Task: estimate the r2SCAN with HSE06 band edges result for a Zr_Y center in yttrium gallium garnet (Y3Ga5O12) [Ia-3d, cubic] (remark: further charges may be stable).
Answer: 300 K emission peak width (FWHM) for capture of a VBM hole by the 0 charge state 0.60 eV

Q: What does r2SCAN+U give for SmCoB5O10 [P21/c, monoclinic] (remark: 4f levels left out)?
A: The formation energy relative to the convex hull is 0.0 meV per atom, the density ρ is 4.56 g/cm3 and the total magnetic moment μ_tot excluding 4f electrons is 3 μB per formula unit.

Q: What does r2SCAN give for CaLaMgGa [F-43m]?
A: The real part ε1 of the complex permittivity for 633 nm light is -0.33 and the dielectric loss factor ε″ at 633 nm wavelength is 30.

Q: What does r2SCAN give for Sc3RuPd2Ga3 [P-62m, hexagonal]?
A: The unscreened free-carrier plasma energy ħω_p is 3.15 eV, the minimum principal-axis bare plasma energy ħω_p,min is 2.46 eV, the lowest plasmon energy ħω_pl is 14.14 eV, the solar absorptivity of the opaque material is 46 %, the fraction of daylight transmitted by a 10-nm-thick film is 27 % and the width of the photon-energy range with hyperbolic dispersion is 0.00 eV.

Task: estimate the HSE06 result for InNpO4(OH)2 [P-1, triclinic].
Answer: theoretical band-gap energy 3.13 eV

Task: estimate the r2SCAN result for Ge3O4 [Pbam, orthorhombic] (temperature: 300 K).
Answer: single-grain lattice thermal conductivity κl (a axis, 100 nm grain) 4.0 W/m·K, intragrain lattice thermal conductivity along b for a grain size of 100 nm 2.6 W/m·K and c-axis lattice thermal conductivity of a single 100 nm grain 15 W/m·K

Q: What does PBEsol give for AgAl2S3I [Cm]?
A: The lowest zone-centre optic mode frequency (negative when imaginary) is 28.09 1/cm, the direction-averaged optical dielectric constant is 5.498 and the long-wavelength index of refraction (isotropic average) is 2.345.

Task: estimate the rSCAN result for a Bi_Mg center in magnesium telluride (MgTe) [R-3m, rhombohedral] (substitution level 1/14) (remark: doubtful: it includes the strain energy of another functional's geometry).
Answer: substitutional energy 2.80 eV

Q: What does r2SCAN+rVV10 give for Sr2Bi3 [Immm, orthorhombic]?
A: The C11 is 61.1 GPa, the C12 is 39.3 GPa, the C13 is 22.4 GPa, the C22 is 83.2 GPa, the C23 is 8.0 GPa and the C33 is 74.3 GPa.

Task: estimate the HSE06 result for BaBeSiO2F4 [P21, monoclinic].
Answer: theoretical min. direct gap 7.58 eV

Task: estimate the PET-OMat-S (machine-learned potential) result for Sc2ZrMg [Pmm2].
Answer: E_f 0.05 eV per atom

Q: What does r2SCAN with HSE06 band edges give for Sb on Ge's site in BaGeTeO6 [P-6c2] (remark: further charges may be stable)?
A: The number of unpaired electrons in the +1 charge state is 0.00 and the number of unpaired electrons in the 0 charge state is 1.

Q: What does r2SCAN give for NiGaAl2 [Pnma, orthorhombic]?
A: The E_f is -0.36 eV per atom.

Task: estimate the r2SCAN with HSE06 band edges result for a Li_Zn center in SrZn2(AsO4)2 [P21/c, monoclinic] (4e (0.43, 0.07, 0.72)) (remark: further charges may be stable).
Answer: E_ZPL (electron capture, initial charge 0) 3.22 eV, structural relaxation energy after a defect of charge 0 captures an electron 1.33 eV, mean phonon energy of the q → q − 1 electron-capture transition with q = 0 62 meV, lower bound on the Huang–Rhys factor S for electron capture in charge state 0 21.3, classical electron capture barrier ΔEb (initial charge 0) 0.67 eV and emission maximum assuming radiative electron capture by a center of charge 0 1.89 eV

Task: estimate the r2SCAN+rVV10 result for Li2PbCdBr6 [R3, rhombohedral].
Answer: average QTAIM atomic volume of Li 3.9 Å^3, average QTAIM atomic volume of Pb 25.3 Å^3, average QTAIM atomic volume of Cd 17.5 Å^3 and average QTAIM atomic volume of Br 36.9 Å^3

Q: What does r2SCAN give for KSi [P-43n]?
A: The m*_DOS (electrons) is 2.6 m_e, the CB effective density of states at 300 K is 1e+20 per cm³, the energy separation to the next conduction band is 0.00 eV, the effective mass of holes is 1.3 m_e, the mdh* is 6.1 m_e and the effective density of states for holes at T = 300 K is 3.8e+20 per cm³.

Q: What does HSE06 + SOC give for CuHg2AlSe4 [I-4, tetragonal]?
A: The S (undoped, τ ∝ 1/DOS, 600 K) is -666 μV/K and the S (undoped, τ ∝ 1/DOS, 900 K) is -430 μV/K.

Q: What does PET-OMat-S (machine-learned potential) give for TaAg8 [I4/mmm] (+0.8% biaxial strain in the (001) plane)?
A: The E(ε) − E(0) is 0.236 meV per atom and the average in-plane normal stress (+ tensile, − compressive) is 0.255 GPa.

Task: estimate the r2SCAN result for La5Mg4In4 [I4/m, tetragonal].
Answer: magnetisation μ0M 0.076 T and spin polarisation P(EF) 38 %

Q: What does PBEsol give for SrPd2Pt3 [P6/mmm, hexagonal]?
A: The average energy of a set of vacancies is 1.77 eV.

Task: estimate the r2SCAN result for Y4Pd3Pt [Pm, monoclinic].
Answer: interband imaginary permittivity ε″ at 0.5 eV 45, interband imaginary permittivity ε″ at 0.75 eV 47, interband imaginary permittivity ε″ at 1 eV 35, interband imaginary permittivity ε″ at 1.25 eV 25, interband imaginary permittivity ε″ at 1.5 eV 18 and interband imaginary permittivity ε″ at 2 eV 14

Q: What does r2SCAN give for Sn_In-Va_In in zinc-blende indium phosphide [F-43m, cubic] (remark: Sn_In–v_In(+1) can rearrange into a lower defect; Sn_In–v_In can rearrange into a lower defect; v_In(0) can rearrange into a lower defect; the host may rearrange around v_In(0); v_In can rearrange into a lower defect)?
A: The binding energy Eb (Sn_In^{+} + Va_In^{0} -> (Sn_In-Va_In)^{+}, energy cost of separating the pair) is 0.07 eV.

Task: estimate the r2SCAN result for Y3GaC3 [Pmma, orthorhombic].
Answer: ρλ along the worst axis 44.8 ×10⁻¹⁶ Ω m²

Q: What does HSE06 + SOC give for beta-PbO2 [P42/mnm]?
A: The thermoelectric power of the undoped crystal parallel to the a axis at 300 K is -25 μV/K, the thermoelectric power of the undoped crystal parallel to the a axis at 600 K is -4 μV/K, the thermoelectric power of the undoped crystal parallel to the a axis at 900 K is -2 μV/K, the thermoelectric power of the undoped crystal parallel to the c axis at 300 K is -115 μV/K, the thermoelectric power of the undoped crystal parallel to the c axis at 600 K is -86 μV/K and the thermoelectric power of the undoped crystal parallel to the c axis at 900 K is -76 μV/K.